With r2SCAN, we obtain for sodium copper neptunium sulfide (Na<sub>2</sub>Cu<sub>2</sub>NpS<sub>4</sub>) (C2/m) a heat of formation of -1.25 eV atom⁻¹.